compound; symmetry; method; remark; result
rhombohedral trinickel diselenide; -; DFT (LDA); -; "unit cell volume (hexagonal axes, 15 atoms) 211.4 Å³; volume per atom 14.09 Å³"
AlSc2BiTe5; P63/mmc, hexagonal; r2SCAN+rVV10; -; unit cell volume (Z = 2) 553.9 Å³
Na6InSn2; Cmcm; DFT-r2SCAN; -; "unit cell volume 951.8 Å³; number of formula units Z 4"
LiSrAlF6 (LiSAF); F-43m, cubic; DFT-PBE; -; "unit cell volume 454.0 Å³; number of formula units Z 4"
CaAu4Bi; F-43m; DFT-r2SCAN; -; unit cell volume (24 atoms) 510.5 Å³
Sn2Zn4AuCuCa2; Amm2, orthorhombic; N12; doubtful: it relaxed to a cell whose proportions differ from the given one's by over 8%; "unit cell volume 404.7 Å³; number of atoms in the cell 20; volume per atom 20.23 Å³"
WCl6 (tungsten hexachloride); R-3, rhombohedral; r2SCAN0; -; unit cell volume (hexagonal axes, Z = 3) 590.9 Å³
Li2UO4 (lithium uranate); I4/mmm, tetragonal; DFT-PBEsol; -; "unit cell volume 193.9 Å³; number of formula units Z 2"
InTeS; P21/c, monoclinic; r2SCAN+rVV10; -; unit cell volume (12 atoms) 331.3 Å³
Ga2In2AsSb3; R-3m, rhombohedral; DFT-PBEsol; -; "unit cell volume (hexagonal axes) 577.9 Å³; number of formula units Z 3; volume per atom 24.08 Å³"
KCs2I3; P-3m1, trigonal; DFT (LDA); -; unit cell volume (6 atoms) 282.6 Å³
Ga2Y6Se9S3; P1, triclinic; DFT-r2SCAN; -; "unit cell volume 506.5 Å³; number of formula units Z 1"
AlN (aluminum nitride); P63/mmc, hexagonal; DFT (LDA); -; unit cell volume (4 atoms) 57.58 Å³
Zn2ScGe; P4/mmm, tetragonal; DFT-r2SCAN; -; unit cell volume (Z = 1) 65.44 Å³
Al4Ca7Ge6; Cmmm, orthorhombic; DFT-r2SCAN; -; unit cell volume (Z = 2) 820.8 Å³
PbHfO3 (lead hafnate); P4mm, tetragonal; optB86b-vdW; -; "unit cell volume 71.06 Å³; number of formula units Z 1"
ZnCu2Cl4; I-42m, tetragonal; DFT-r2SCAN; -; "unit cell volume 302.9 Å³; number of formula units Z 2; volume per atom 21.64 Å³"
BAs (boron arsenide); P-6m2, hexagonal; GFN1-xTB (tight binding); -; unit cell volume (Z = 2) 69.43 Å³
Mo4TiNb; Cmmm, orthorhombic; HISS; -; "unit cell volume (Z = 2) 188.7 Å³; volume per atom 15.73 Å³"
Mo2TaTi; F-43m, cubic; EAM (force field); -; "unit cell volume 265.2 Å³; number of formula units Z 4; volume per atom 16.58 Å³"
TaNb2VTe8; R3m; r2SCAN+rVV10; -; unit cell volume (hexagonal axes, Z = 3) 978.1 Å³
Ni2Mg5Ca; Immm, orthorhombic; DFT-r2SCAN; -; "unit cell volume 330.7 Å³; number of formula units Z 2; volume per atom 20.67 Å³"
wolframite-type ScNbO4; P2/c; SevenNet-l3i5 (machine-learned potential); -; "unit cell volume 145.1 Å³; number of atoms in the cell 12"
Ac2Au2Pb; P4/mbm; DFT-r2SCAN; -; "unit cell volume (Z = 2) 298.0 Å³; volume per atom 29.80 Å³"